crystal & space group & theory & result \\
\hline
PN$_{2}$Br$_{5}$ & P1, No. 1 & PET-MAD-S 1.6+D3(BJ) (machine-learned potential) & ΔE$_{f}$ -0.43 eV/atom \\
Rb2PbGeCl6 & P1 & HSE & computed band gap E$_{g}$ 2.37 eV \\